Task: estimate the LAK result for ScAlN2 (space group P-6m2).
Answer: conventional cell volume 47.87 Å³ and number of formula units Z 1

Task: estimate the r²SCAN result for Ti3Rh2Pt2 (space group C2/m).
Answer: conventional cell volume (Z = 2) 210.6 Å³

Q: What does SevenNet-l3i5 (machine-learned potential) give for Mn2Pd5Co (space group P3m1)?
A: The conventional cell volume is 119.1 Å³ and the number of atoms in the cell is 8.

Task: estimate the OFR2 result for Ti2TaMo2 (space group R-3m).
Answer: conventional cell volume (hexagonal axes, Z = 3) 242.2 Å³ and volume per atom 16.15 Å³

Task: estimate the r²SCAN result for Ti2CuP (space group P21/m).
Answer: conventional cell volume 113.8 Å³, number of formula units Z 2 and volume per atom 14.23 Å³

Q: What does r²SCAN give for Sr3Au2Ga4 (space group C2/m)?
A: The conventional cell volume is 451.0 Å³, the number of formula units Z is 2 and the volume per atom is 25.06 Å³.

Q: What does HSE06+D3(BJ) give for HfZrSnS2Te3Se (space group Cm)?
A: The conventional cell volume is 473.9 Å³ and the number of atoms in the cell is 18.

Q: What does HISS give for MnCuAl2 (space group P4/mmm)?
A: The conventional cell volume (Z = 1) is 56.96 Å³.

Q: What does r²SCAN give for Ca2CePuN4 (space group P2/m)?
A: The conventional cell volume is 123.1 Å³ and the number of atoms in the cell is 8.

Q: What does r2SCAN+rVV10 give for Bi3O2S3 (space group I4/mmm)?
A: The conventional cell volume is 657.3 Å³, the number of formula units Z is 4 and the volume per atom is 20.54 Å³.

Q: What does r²SCAN give for BaAu2GaSn (space group P4/nmm)?
A: The conventional cell volume is 245.6 Å³ and the number of atoms in the cell is 10.

Task: estimate the rVV10 result for RuBN2 (space group P-6m2).
Answer: conventional cell volume (Z = 1) 48.97 Å³